Simulation summary

r2SCAN meta-GGA gives a (11-20) slab of InRu3Sc2 in P-3m1, #164 a surface energy of 1.8 J/m2.